First-principles data

* SrYPt2P2 (P-3m1): r²SCAN unscreened plasma energy of free electrons 4.05 eV, least unscreened plasma energy over polarisations 0.56 eV, lowest plasmon 15.74 eV, plasmonic quality −ε1/ε2 at 633 nm 0.37, sunlight absorbed by an opaque piece 49 %, daylight through a 10 nm film 53 %
* alpha-BaZr(PO4)2 (C2/m): r²SCAN (remark: without LO-TO splitting) highest zone-center phonon 1191 cm⁻¹
* ZnO (P63mc): r²SCAN lattice thermal conductivity along a at 300 K by the Boltzmann equation in r2SCAN 37.16 W/(m K), lattice thermal conductivity along b at 300 K by the Boltzmann equation in r2SCAN 37.16 W/(m K), lattice thermal conductivity along c at 300 K by the Boltzmann equation in r2SCAN 36.95 W/(m K), free path beyond which half of the heat is carried at 300 K by the Boltzmann equation in r2SCAN 97.4 nm, mean lattice thermal conductivity with one isotope of each element at 300 K by the Boltzmann equation in r2SCAN 40.94 W/(m K), share of the heat-carrying phonons' scattering that is by four-phonon collisions at 300 K by the Boltzmann equation in r2SCAN 13.2 %; vs experimental value: ZnO (wurtzite, P63mc): thermal conductivity = 60 W/(m K) (in the basal plane), thermal conductivity = 69 W/(m K) (along c)
* R-3m Ba3As2O8(01-12) on Fm-3m Li2Te(110): r2SCAN+rVV10 work of separation 0.707 J/m², shortest distance across 1.82 Å, interface dipole -1.00 eV
* β-BaCu2S2: HSE calculated least direct gap 1.44 eV; vs experimental value: BaCu2S2 (α, Pnma): band gap = 2.3 eV
* Ba2LaRuO6 (C2/m): r²SCAN mean on site force constant (Ba) 76 N/m, mean on site force constant (La) 222 N/m, mean on site force constant (Ru) 528 N/m, mean on site force constant (O) 147 N/m
* MnIrPdAl (I-4m2): r²SCAN elastic constant (C11) 296 GPa, elastic constant (C12) 113 GPa, elastic constant (C13) 175 GPa, elastic constant (C33) 244 GPa, elastic constant (C44) 118 GPa, elastic constant (C66) 89.9 GPa
* ZrTi2Rh2In3 (Amm2): r²SCAN mean Bader basin volume (Zr) 14.2 Å³, mean Bader basin volume (Ti) 11.2 Å³, mean Bader basin volume (Rh) 21.8 Å³, mean Bader basin volume (In) 22.5 Å³
* minium (Pb3O4): r²SCAN nearest neighbours (Pb–O) 2.15 Å
* Si2ON2 (Cmc21): BEEF-vdW formation energy -1.59 eV per atom; vs experimental value: formation enthalpy = -887.5 kJ/mol (sinoite, 298.15 K)
* Li4IClBr2 (I-4): r2SCAN+D3(BJ)-ATM highest zone-centre vibration of the computed cell 377.9 cm⁻¹, energy of mixing from Li2ClBr and Li2IBr in the I-42d structure 7.439 meV/atom
* FrAtCl2 (R-3m): r2SCAN shifted to the HSE06 gap + SOC onset of direct absorption at 1 per μm 3.04 eV, calculated onset above band gap 0.37 eV, onset of direct absorption at 10 per μm 5.22 eV, direct absorption at 589 nm 0.00 per μm, efficiency of an ideal solar cell 0.5 μm thick by direct absorption 3.6 %